compound & space group & system & theory & remark & result \\
\hline
monoclinic NaNd2O6Os (11-3) & P2_1/c & O termination above 2 O & DFT (r2SCAN) & - & specific surface energy 1.2 J m⁻² \\
orthorhombic CdHg3Se4 & Pmn2_1 & valence-band holes & r2SCAN + spin-orbit coupling & The undoped crystal's own electrons and holes change the coefficient by 10 μV/K or more up to 10¹⁹ per cm³ at 300 K, up to 10²⁰ at 600 K and up to 10²⁰ at 900 K, and the second set's often at heavier doping and lower temperature too. Those values, of which some even have their sign reversed, hang on the gap, and on giving electrons and holes the same relaxation time. r2SCAN can close a real gap. HSE06 gives these bands a gap of 0.21 eV & maximum PF/τ at 300 K with a Seebeck coefficient of at least 100 μV/K in magnitude 4.3 ×10¹⁰ W/(m K² s); maximum PF/τ at 600 K with a Seebeck coefficient of at least 100 μV/K in magnitude 18 ×10¹⁰ W/(m K² s) \\
orthorhombic C2H2AgN7O4 & P2_12_12_1 & - & r2SCAN+rVV10 & - & in-plane conduction-band effective mass 7.9 m₀; conduction-band density-of-states effective mass 6.4 m₀; effective density of states in the conduction band at 300 K 4.1e+20 cm^-3; energy separation to the next conduction band 0.00 eV; m_h 6.7 m₀; intralayer hole effective mass 4.5 m₀ \\
Rh3IrZn4 & P4/mmm & - & DFT (r2SCAN) & - & reflectance dip wavelength 590 nm; reflectance at the dip 41 % \\
orthorhombic CuGe4La2Pt (010) & Amm2 & thickness t = 10.9 Å & N12 & - & work function φ 3.4 eV \\
tetragonal CeMg & P4/mmm & - & DFT (r2SCAN) & - & ρ × λ (worst axis) 20.1 ×10⁻¹⁶ Ω m² \\
monoclinic C6H14N4 & C2/c & - & r2SCAN+rVV10 & - & shear modulus 4 GPa; E 11 GPa \\
tetragonal Cs3F7Ti & P4/mbm & - & DFT (r2SCAN) & - & static k value 10 \\
orthorhombic Si4Y5 & Pnma & - & DFT (r2SCAN) & - & pressure coefficient of the highest-frequency mode 2.5 cm-1/GPa; Gruneisen parameter of the highest phonon mode 0.55; min. Grüneisen γ (modes ≥ 50 cm-1) 0.48; B 77 GPa \\
tetragonal Mg5Zr4 & I4/mmm & - & hybrid DFT (HSE06) & - & electronic DOS in a window of about ±0.2 eV centered on the Fermi energy 0.458 states/eV per atom; G_H 36.85 GPa; polycrystalline Young's modulus (Hill) 92.03 GPa; c11 116.7 GPa; c12 9.70 GPa; c13 53.93 GPa \\
orthorhombic Au3Sb2 & Ibam & - & DFT-LDA & - & electronic DOS in a window of about ±0.4 eV centered on the Fermi energy 0.414 states/eV per atom \\
monoclinic BiLa3OP & P2_1/m & - & r2SCAN+rVV10 & - & partial DOS of La 5d states at E_F per eV and La atom 0.65; partial DOS of La 4f states at E_F per eV and La atom 0.060; partial DOS of Bi 6s states at E_F per eV and Bi atom 0.003; partial DOS of Bi 6p states at E_F per eV and Bi atom 0.099; partial DOS of P 3p states at E_F per eV and P atom 0.046; partial DOS of O 2p states at E_F per eV and O atom 0.043 \\